{"formula": "CsLiMnCl4", "sg": "#11", "xc": "r2SCAN+U+rVV10 shifted to the HSE06 gap", "refractive index n_b at 589 nm": 1.68, "n (λ = 589 nm, E at 18° to c)": 1.68, "real part of the refractive index at 589 nm with the electric field 33° off the a axis": 1.71}
{"formula": "MgCoCl4", "sg": "#10", "xc": "r2SCAN+U+rVV10", "hull distance [meV per atom]": 3, "density ρ [g/cc]": 2.91}
{"formula": "SrMg3Ga(10-1) surface", "sg": "#11", "case": "Sr-terminated, with Mg beneath", "xc": "r²SCAN", "half the trace of the surface stress tensor (tensile positive) [N/m]": 0.5}
{"formula": "YInSe3", "sg": "#160", "xc": "SG4", "direction-averaged hole mass m_h (harmonic mean) [m0]": 0.451}
{"formula": "YAsOSe2", "sg": "#129", "xc": "r2SCAN+SOC", "remark": "The undoped crystal's own electrons and holes change the coefficient by 10 μV/K or more up to 10¹⁸ per cm³ at 300 K, up to 10¹⁹ at 600 K and up to 10²⁰ at 900 K, and the second set's often at heavier doping and lower temperature too. Those values, of which some even have their sign reversed, hang on the gap, and on giving electrons and holes the same relaxation time. r2SCAN usually makes a gap too narrow", "ratio of a-axis electrical conductivity to relaxation time at 600 K without doping [×10¹⁸ per Ω m s]": 11, "ratio of a-axis electrical conductivity to relaxation time at 900 K without doping [×10¹⁸ per Ω m s]": 26}
{"formula": "titanium nickelide", "sg": "#147", "xc": "r²SCAN", "magnetic moment per atom [μB per atom]": 0.00}
{"formula": "strontium metasilicate", "sg": "#33", "case": "temp. 300 K", "xc": "r²SCAN", "median mean free path of heat-carrying phonons [nm]": 36, "median velocity of the phonons responsible for heat conduction [km/s]": 2.9, "median phonon lifetime (heat-carrying modes) [ps]": 11}
{"formula": "BaRu2AsP", "sg": "#107", "xc": "PET-OMAD-S (machine-learned potential)", "frequency of the lowest Γ-point optical mode (negative values denote imaginary frequencies) [cm-1]": 82.92}
{"formula": "LiPb2OsO6", "sg": "#87", "xc": "r²SCAN", "(ρλ)_max (worst transport axis) [×10⁻¹⁶ Ω m²]": 157}
{"formula": "3C-carborundum", "sg": "#216", "xc": "r²SCAN", "E_coh [eV atom⁻¹]": 6.44, "density ρ [g/cc]": 3.22, "measured": "cohesive energy = 6.34 eV per atom (β (cubic)), density = 3.2 g/cm³ (β, powder)"}
{"formula": "Ba2Ag2TeSeF2", "sg": "#99", "xc": "r2SCAN shifted to the HSE06 gap", "calculated excess of the optical onset over the energy gap [eV]": 0.05, "direct optical absorption onset E_onset at 10 μm⁻¹ [eV]": 3.33, "589 nm absorption coefficient due to k-conserving transitions [per μm]": 0.00, "η_max of an ideal 0.5 μm thick solar cell (direct transitions only) [%]": 15.7}
{"formula": "MnFe3", "sg": "#223", "xc": "r²SCAN", "magnetic moment per atom [μB per atom]": 1.19}
{"formula": "rock-salt lead monoselenide(210) surface", "case": "PbSe-terminated, with PbSe beneath, from the bulk band edges", "xc": "r2SCAN+rVV10", "E_vac − E_VBM [eV]": 4.51}
{"formula": "Zr6PtSb2(0001) surface", "sg": "#189", "case": "Zr3Pt-terminated, with Zr3Sb2 beneath", "xc": "r²SCAN", "WF [eV]": 3.50}
{"formula": "cubic RbI(110)/cubic CdTe(110) heterointerface", "xc": "r2SCAN+rVV10 with HSE06 band edges", "valence band lineup (RbI measured from CdTe) [eV]": -1.12, "conduction band lineup (RbI measured from CdTe) [eV]": 2.19}
{"formula": "SrCr4Se8", "sg": "R-3m", "xc": "r2SCAN+rVV10", "rms vibrational amplitude of strontium along a single axis at T = 0 K [Å]": 0.049, "rms vibrational amplitude of chromium along a single axis at T = 0 K [Å]": 0.047, "rms vibrational amplitude of selenium along a single axis at T = 0 K [Å]": 0.044}
{"formula": "La6PtSb2", "sg": "P-62m", "xc": "r2SCAN+rVV10", "volume dependence of the magnetic moment, ∂ln m/∂ln V": 3.69, "bulk modulus [GPa]": 49.6}
{"formula": "Mg4RhPd3", "sg": "#166", "xc": "r²SCAN", "modulus of rigidity [GPa]": 52.6, "modulus of elasticity in tension [GPa]": 136, "negative ratio of transverse to axial strain": 0.29, "density ρ [g/cc]": 7.03, "bulk modulus [GPa]": 111, "universal anisotropy index (5G_V/G_R + K_V/K_R − 6)": 0.54}
{"formula": "In2Ga2AsSb3", "sg": "P3m1", "case": "Si substituting for As, 1 in 4", "xc": "r²SCAN", "a-axis length [Å]": 4.367, "unit-cell parameter c [Å]": 14.65, "mean dopant-site bond length (CN = 4) [Å]": 2.529, "per-atom volume change ΔV/V_0 [%]": -0.810}
{"formula": "MgGe2Se5", "sg": "#62", "xc": "r2SCAN+rVV10", "mean atomic volume [Å³ per atom]": 26.2}
{"formula": "C17H14BrNO4", "sg": "#2", "xc": "r2SCAN+rVV10", "CBM effective mass [m0]": 13.00}
{"formula": "potassium hexahydroxyplumbate", "sg": "#148", "case": "conduction electrons", "xc": "HSE06+SOC", "Seebeck coefficient S at T = 600 K and doping concentration 1e+18 cm⁻³ [μV/K]": -493, "Seebeck coefficient S at T = 600 K and doping concentration 1e+19 cm⁻³ [μV/K]": -298, "Seebeck coefficient S at T = 600 K and doping concentration 1e+20 cm⁻³ [μV/K]": -124}
{"formula": "TaMnIr2", "sg": "Fm-3m", "xc": "r²SCAN", "largest atomic magnetic moment [Bohr magnetons]": 4.01, "μ_0M_s [T]": 1.07, "absolute value of the spin polarization at E_F [%]": 54, "min(E_non-FM) − E_FM [meV per magnetic atom]": 50}
{"formula": "Li2Tl2GeTe4(010) surface", "sg": "#42", "case": "another cut of the same face", "xc": "r²SCAN", "remark": "may be polar", "surface formation energy [J/m²]": 0.38}
{"formula": "Nb3Ir2Pt", "sg": "#123", "xc": "r²SCAN", "reflectance at 450 nm [%]": 58, "reflectance at 550 nm [%]": 58, "reflectance at 633 nm [%]": 57, "reflectance at 650 nm [%]": 57}
{"formula": "EuHg7GaP15", "sg": "Cm", "xc": "r2SCAN+rVV10", "modulus of rigidity [GPa]": 18, "modulus of elasticity in tension [GPa]": 46}
{"formula": "ordered Mg0.5Zn2.5Ga", "sg": "#71", "xc": "r²SCAN", "plasma frequency [eV]": 6.84, "RMS Fermi velocity [×10⁵ m/s]": 10.5, "bulk resistivity × electron mean free path [×10⁻¹⁶ Ω m²]": 11.6, "minimum plasma frequency [eV]": 6.30, "maximum plasma frequency [eV]": 7.57, "product of resistivity and electron mean free path along the most favourable axis [×10⁻¹⁶ Ω m²]": 9.73}
{"formula": "La3Y2TaN6", "sg": "#12", "xc": "r²SCAN", "La 5d partial density of states at the Fermi level per eV per La atom": 0.46, "La 4f partial density of states at the Fermi level per eV per La atom": 0.073, "Y 4d partial density of states at the Fermi level per eV per Y atom": 0.23, "Ta 5d partial density of states at the Fermi level per eV per Ta atom": 0.19, "N 2p partial density of states at the Fermi level per eV per N atom": 0.073}
{"formula": "ScZrPd2", "sg": "#123", "xc": "r²SCAN", "C11 [GPa]": 146, "C12 [GPa]": 112, "C13 [GPa]": 123, "C33 [GPa]": 172, "C44 [GPa]": 39.7, "C66 [GPa]": 42.0}
{"formula": "C8H7FO2", "sg": "#14", "xc": "r2SCAN+rVV10", "hull distance [meV per atom]": 219, "E_coh [eV atom⁻¹]": 5.07, "density ρ [g/cc]": 1.54}
{"formula": "Mg3PdZn2", "sg": "#123", "xc": "HSE06", "remark": "doubtful: it includes the strain energy of another functional's geometry", "formation enthalpy [eV atom⁻¹]": -0.36}
{"formula": "ordered Sn0.5Ge0.5", "sg": "#186", "xc": "r²SCAN", "optical absorption per unit volume of a small spherical particle in water between 400 and 700 nm [μm²/μm³]": 5.3, "optical absorption per unit volume of a small spherical particle in water between 700 and 1350 nm [μm²/μm³]": 1.4}